Task: estimate the PBEsol on HSE06 bands + SOC result for scandium gallium aluminum nitride (ScGa2AlN4) (P-42m, #111) (-1.6% biaxial strain in the (100) plane).
Answer: direction-averaged μ_e at 300 K 905.8 cm2/V·s, μ_n (∥ strain plane, avg., 300 K) 875.3 cm2/V·s and cross-plane electron mobility (normal to the strained plane, 300 K) 966.9 cm2/V·s

Task: estimate the PBEsol on HSE06 bands + SOC result for Mg3ZnO4 (Pm).
Answer: direction-averaged μ_e at 300 K 153.7 cm2/V·s